When an oxygen-site vacancy (V$_{O}$) in double perovskite Ba$_2$InO$_6$Ta is calculated with DD-RSH-CAM (remark: further charges may be stable), the transition level above valence band (+2/+1) is 3.76 eV, the transition level below conduction band (+2/+1) is 3.39 eV, the transition level above valence band (+1/0) is 3.87 eV, the transition level below conduction band (+1/0) is 3.29 eV, the transition level above valence band (0/-1) is 5.81 eV and the transition level below conduction band (0/-1) is 1.35 eV.

We ran r²SCAN on rhombohedral C$_2$Hf$_3$MoN$_2$ [R$\bar{3}$m, #166] (remark: doubtful: the k-mesh, or the interpolation on it, may be too coarse) and found that its density of states within about 0.2 eV of the Fermi level is 0.272 states/eV per atom.

We ran r²SCAN on monoclinic CsHO$_4$Se [P2$_1$/c, #14] and found that its electronic permittivity is 2.43, its ionic permittivity is 3.32, its refractive index is 1.56, its birefringence is 0.043, its reflectance below the gap is 0.048 and its electronic polarisability is 9.54 Å³ per formula unit.

When interstitial Cd in CsCdP3O9 [Pnma] (in the growth that favours it most) is calculated with r2SCAN with HSE06 band edges (remark: further charges may be stable), the formation energy with Fermi level in mid gap is 1.85 eV.

We ran r2SCAN+rVV10 on monoclinic NdNbO$_4$(22$\bar{1}$)/trigonal ZrSe$_2$(0001) and found that its work of separation is 0.65 J/m², its shortest distance across is 2.06 Å and its interface dipole is -0.37 eV.

We ran MS2 on cubic antiperovskite InMn$_3$N and found that its density of states within about 0.2 eV of the Fermi level is 0.619 states/eV per atom, its spin polarisation near the Fermi level is -69.74 % and its largest spin moment on one atom is 3.103 μB.

When CePd2Si2 [I4/mmm] is calculated with GGA-PBEsol, the calculated band gap is 0.00 eV. In the lab, CePd2Si2 (I4/mmm) shows a band gap of 0 eV (a metal, no gap).

When a-Hf$_{16.67}$O$_{66.67}$Ti$_{16.67}$ is calculated with r2SCAN+rVV10 (remark: a learned potential made the glass; this method failed its lab check; its conductivities tend to be low), the Allen-Feldman thermal conductivity (100 K) is 0.390 W/(m K), the Allen-Feldman thermal conductivity (150 K) is 0.575 W/(m K), the Allen-Feldman thermal conductivity (200 K) is 0.720 W/(m K), the Allen-Feldman thermal conductivity (250 K) is 0.827 W/(m K), the Allen-Feldman thermal conductivity (400 K) is 1.00 W/(m K) and the Allen-Feldman thermal conductivity (500 K) is 1.06 W/(m K).

We ran HSE on triclinic EuKO$_8$S$_2$ [P$\bar{1}$, #2] and found that its calculated band gap is 2.74 eV.

We ran r²SCAN on rhombohedral Ru$_4$SbZr$_3$ [R$\bar{3}$m, #166] and found that its resistivity times mean free path along worst axis is 26.3 ×10⁻¹⁶ Ω m² and its spin polarisation of current is 46 %.

We ran r2SCAN+rVV10 on triclinic MgYZn$_{11}$ [P1, #1] (closely spaced impurity pair) and found that its density of states within about 0.4 eV of the Fermi level is 0.223 states/eV per atom.

We ran r2SCAN+U on triclinic O$_{14}$Pu$_3$Rb$_2$Se$_2$ [P$\bar{1}$, #2] and found that its electrons per atom (filled shells, Se 4p) is 2.1, its band centre from the valence band top (filled shells, Se 4p) is -4.87 eV, its electrons per atom (filled shells, O 2p) is 4.5 and its band centre from the valence band top (filled shells, O 2p) is -2.73 eV.

We ran r²SCAN on orthorhombic Al$_9$Co$_3$Y$_2$ [Cmcm, #63] and found that its vibrational free energy (50 K) is 46 meV/atom, its vibrational free energy (100 K) is 45 meV/atom, its vibrational free energy (200 K) is 34 meV/atom, its vibrational free energy (298 K) is 14 meV/atom, its vibrational free energy (600 K) is -88 meV/atom and its vibrational free energy (1000 K) is -282 meV/atom.

We ran r²SCAN on orthorhombic IrLa$_2$Si [Amm2, #38] and found that its states at Fermi level with spin-orbit coupling is 0.87 per eV per atom and its cohesive energy with spin-orbit coupling is 5.51 eV/atom.

When monoclinic Cl$_8$Pa$_2$Te [C2/m, #12] is calculated with r2SCAN+rVV10, the volume is 34.5 Å³/atom.

When the (100) surface of Sr2CaWO6 [I4/m] is calculated with r²SCAN, the surface energy is 1.13 J/m2.